{"formula": "La3NiInS7", "sg": "P63", "xc": "DFT (r2SCAN)", "electron mass (in the ab plane) [m_e]": 9.8, "electron mass (along c) [m_e]": 6.1}
{"formula": "SrScO(BO3)", "sg": "Pnma", "xc": "DFT (r2SCAN)", "electron mass (along b) [m_e]": 1.2, "electron mass (along c) [m_e]": 6.0, "electron mass (along a) [m_e]": 11}
{"formula": "Ag2AsCl5", "sg": "P1", "xc": "r2SCAN+rVV10", "electron mass (at 8° from a) [m_e]": 0.65, "electron mass (at 15° from the normal to the ab plane) [m_e]": 1.3, "electron mass (at 6° from the normal to the ac plane) [m_e]": 3.4}
{"formula": "uranyl pyrovanadate (U2V2O11)", "sg": "P2_1/c", "xc": "DFT (r2SCAN)", "electron mass (along c) [m_e]": 1.3, "electron mass (along b) [m_e]": 5.1, "electron mass (normal to the bc plane) [m_e]": 40}
{"formula": "SrWN3", "sg": "C2/m", "xc": "DFT (r2SCAN)", "electron mass (at 10° from a) [m_e]": 0.86, "electron mass (along b) [m_e]": 1.1, "electron mass (at 10° from the normal to the ab plane) [m_e]": 3.1}
{"formula": "BaGePoO6", "sg": "P-6c2", "xc": "DFT (r2SCAN)", "electron mass (in the ab plane) [m_e]": 0.55, "electron mass (along c) [m_e]": 0.96}
{"formula": "Sr3GeSe4", "sg": "Pmn2_1", "xc": "r2SCAN+rVV10", "electron mass (along b) [m_e]": 0.24, "electron mass (along c) [m_e]": 0.25}
{"formula": "C6H8Cl2CuN4", "sg": "P-1", "xc": "r2SCAN+rVV10", "electron mass (at 2° from a) [m_e]": 6.7, "electron mass (at 6° from the normal to the ac plane) [m_e]": 34}
{"formula": "Fr2NiP2", "sg": "Cmcm", "xc": "r2SCAN+rVV10", "electron mass (along a) [m_e]": 0.57, "electron mass (along c) [m_e]": 0.70, "electron mass (along b) [m_e]": 0.77}
{"formula": "Tl2Te2O5", "sg": "P21/c", "xc": "r2SCAN+rVV10", "electron mass (along b) [m_e]": 0.45, "electron mass (at 17° from c) [m_e]": 0.68, "electron mass (at 17° from the normal to the bc plane) [m_e]": 1.1}
{"formula": "Na2CeGeTe4", "sg": "P2/m", "xc": "r2SCAN+rVV10", "electron mass (along b) [m_e]": 9.9}
{"formula": "K3Ce2PuTe6", "sg": "C2/m", "xc": "r2SCAN+rVV10", "electron mass (along b) [m_e]": 22}
{"formula": "CaIrF5", "sg": "C2/c", "xc": "DFT (r2SCAN)", "electron mass (along c) [m_e]": 0.61, "electron mass (along b) [m_e]": 8.9}
{"formula": "SbTeAt", "sg": "P3m1", "xc": "r2SCAN+rVV10", "electron mass (in the ab plane) [m_e]": 0.34, "electron mass (along c) [m_e]": 0.52}
{"formula": "SrZnOSe", "sg": "Pnma", "xc": "DFT (r2SCAN)", "electron mass (along b) [m_e]": 0.20, "electron mass (along c) [m_e]": 0.26, "electron mass (along a) [m_e]": 0.33}
{"formula": "C9H14CdKN3O10", "sg": "P-1", "xc": "r2SCAN+rVV10", "electron mass (at 7° from [110]) [m_e]": 8.2, "electron mass (at 21° from [10−1]) [m_e]": 30, "electron mass (at 14° from [1−11]) [m_e]": 46}
{"formula": "NaGaF4", "sg": "Pbcn", "xc": "DFT (r2SCAN)", "electron mass (along b) [m_e]": 0.54, "electron mass (along a) [m_e]": 0.60, "electron mass (along c) [m_e]": 0.63}
{"formula": "Cu3Mo2O8(OH)2", "sg": "P2_1/c", "xc": "DFT (r2SCAN)", "electron mass (at 19° from [101]) [m_e]": 3.8, "electron mass (along [10−1]) [m_e]": 9.1, "electron mass (along b) [m_e]": 10}
{"formula": "SrHgPaCl6", "sg": "P-31c", "xc": "r2SCAN+rVV10", "electron mass (in the ab plane) [m_e]": 20}
{"formula": "TbErCF2", "sg": "P3m1", "xc": "DFT (r2SCAN)", "electron mass (in the ab plane) [m_e]": 0.47, "electron mass (along c) [m_e]": 0.86}
{"formula": "Ba2Ta3WO12", "sg": "R-3m", "xc": "r2SCAN+U", "electron mass (in the ab plane) [m_e]": 3.7, "electron mass (along c) [m_e]": 1.5}
{"formula": "MgTiF5", "sg": "C2/c", "xc": "r2SCAN+U", "electron mass (along c) [m_e]": 20}
{"formula": "KSrCrBr6", "sg": "P-31c", "xc": "r2SCAN+U+rVV10", "electron mass (in the ab plane) [m_e]": 21, "electron mass (along c) [m_e]": 18}
{"formula": "KTl2CdCl5", "sg": "Immm", "xc": "r2SCAN+rVV10", "electron mass (along c) [m_e]": 0.28, "electron mass (along b) [m_e]": 0.42, "electron mass (along a) [m_e]": 0.54}
{"formula": "gallium(III) phosphate (GaPO4)", "sg": "I-4", "xc": "DFT (r2SCAN)", "electron mass (in the ab plane) [m_e]": 0.57, "electron mass (along c) [m_e]": 0.53}
{"formula": "K2TlLaO4", "sg": "P2/m", "xc": "DFT (r2SCAN)", "electron mass (along b) [m_e]": 0.33, "electron mass (along a) [m_e]": 0.35, "electron mass (normal to the ab plane) [m_e]": 0.52}
{"formula": "Na3ErBr6", "sg": "C2", "xc": "r2SCAN+rVV10", "electron mass (at 13° from the normal to the bc plane) [m_e]": 1.4, "electron mass (along b) [m_e]": 1.7, "electron mass (at 13° from c) [m_e]": 1.9}
{"formula": "Hg4As2O7", "sg": "Pnma", "xc": "DFT (r2SCAN)", "electron mass (along b) [m_e]": 0.20, "electron mass (along a) [m_e]": 0.41, "electron mass (along c) [m_e]": 0.42}
{"formula": "TlMn(SeO4)2", "sg": "C2/m", "xc": "DFT (r2SCAN)", "electron mass (along b) [m_e]": 0.89}
{"formula": "BaSnO2", "sg": "P2_1/c", "xc": "DFT (r2SCAN)", "electron mass (along b) [m_e]": 0.48, "electron mass (at 6° from the normal to the ab plane) [m_e]": 0.59, "electron mass (at 6° from a) [m_e]": 2.0}
{"formula": "lanthanum cobalt manganese oxide (La2CoMnO6)", "sg": "R-3", "xc": "r2SCAN+U", "electron mass (in the ab plane) [m_e]": 1.5, "electron mass (along c) [m_e]": 1.1}
{"formula": "BiPd2F11", "sg": "I4/mcm", "xc": "DFT (r2SCAN)", "electron mass (in the ab plane) [m_e]": 0.70, "electron mass (along c) [m_e]": 0.54}